Simulation summary

Si/SiGe (31.25% Ge), (110) orientation, at the in-plane lattice constant of Si / HSE06 with spin–orbit coupling / barrier height for electrons going from the first layer to the second layer: 0.066 eV / barrier height for holes going from the first layer to the second layer: -0.341 eV / calculated Eg(first layer): 1.123 eV / calculated Eg(second layer): 0.848 eV
AlGaN (18.75% Al)/AlN, (0001) orientation, at the in-plane lattice constant of Al₀.₃₁₂₅Ga₀.₆₈₇₅N / HSE06 with spin–orbit coupling / barrier height for electrons going from the first layer to the second layer: 1.161 eV / calculated Eg(first layer): 3.623 eV / calculated Eg(second layer): 5.252 eV
GaAs/InP, (110) orientation, at the in-plane lattice constant of In₀.₆₈₇₅Al₀.₃₁₂₅P / HSE06 with spin–orbit coupling / barrier height for electrons going from the first layer to the second layer: 0.107 eV / barrier height for holes going from the first layer to the second layer: 0.349 eV / calculated Eg(first layer): 0.973 eV / calculated Eg(second layer): 1.43 eV; vs lab value: the interface of InP with GaAs: conduction band offset 0.43 eV (in size)
GaAs0.75P0.25/In0.3125Ga0.6875As0.0625P0.9375 on AlAs0.75P0.25(001) / HSE06 with spin–orbit coupling / barrier height for electrons going from the first layer to the second layer: 0.088 eV / barrier height for holes going from the first layer to the second layer: 0.311 eV / calculated Eg(first layer): 1.590 eV / calculated Eg(second layer): 1.990 eV
KTaO₃/AgNbO₃, (001) orientation, at the in-plane lattice constant of KTa₀.₇₅Nb₀.₂₅O₃ / a dielectric-dependent hybrid with spin–orbit coupling (remark: this method failed a lab check: barrier for electrons) / barrier height for electrons going from the first layer to the second layer: -0.678 eV
Si0.4375Ge0.5625/Si0.6875Ge0.3125 on Si(001) / HSE06 with spin–orbit coupling / barrier height for electrons going from the first layer to the second layer: -0.096 eV / barrier height for holes going from the first layer to the second layer: 0.258 eV / calculated Eg(first layer): 0.733 eV / calculated Eg(second layer): 0.896 eV
AlAsSb (18.75% Sb)/InAlAs (37.5% In), (001) orientation, at the in-plane lattice constant of InP / HSE06 with spin–orbit coupling / barrier height for electrons going from the first layer to the second layer: 0.028 eV / barrier height for holes going from the first layer to the second layer: 0.092 eV / calculated Eg(first layer): 1.491 eV / calculated Eg(second layer): 1.611 eV
Ge/Si0.21875Ge0.78125 on Si0.25Ge0.75(001) / HSE06 with spin–orbit coupling / barrier height for electrons going from the first layer to the second layer: 0.008 eV / barrier height for holes going from the first layer to the second layer: 0.226 eV / calculated Eg(first layer): 0.704 eV / calculated Eg(second layer): 0.938 eV
LaSc₀.₇₅In₀.₂₅O₃/KTa₀.₂₅Nb₀.₇₅O₃, (001) orientation, at the in-plane lattice constant of KTa₀.₂₅Nb₀.₇₅O₃ / a dielectric-dependent hybrid with spin–orbit coupling (remark: this method failed a lab check: barrier for electrons) / barrier height for electrons going from the first layer to the second layer: -3.416 eV
AlGaAs (81.25% Al)/AlGaAs (25% Al), (001) orientation, at the in-plane lattice constant of GaAs / HSE06 with spin–orbit coupling / barrier height for electrons going from the first layer to the second layer: -0.0134 eV / barrier height for holes going from the first layer to the second layer: -0.330 eV / calculated Eg(first layer): 1.97 eV / calculated Eg(second layer): 1.62 eV
BiSc₀.₇₅Y₀.₂₅O₃/KTaO₃, (001) orientation, at the in-plane lattice constant of NdScO₃ / a dielectric-dependent hybrid with spin–orbit coupling (remark: this method failed a lab check: barrier for electrons) / barrier height for electrons going from the first layer to the second layer: -0.561 eV
In₀.₉₃₇₅Al₀.₀₆₂₅As₀.₈₇₅Sb₀.₁₂₅/In₀.₄₃₇₅Al₀.₁₈₇₅Ga₀.₃₇₅As₀.₆₈₇₅Sb₀.₃₁₂₅, (001) orientation, at the in-plane lattice constant of GaSb / HSE06 with spin–orbit coupling / barrier height for electrons going from the first layer to the second layer: 0.326 eV / barrier height for holes going from the first layer to the second layer: -0.116 eV / calculated Eg(first layer): 0.250 eV / calculated Eg(second layer): 0.461 eV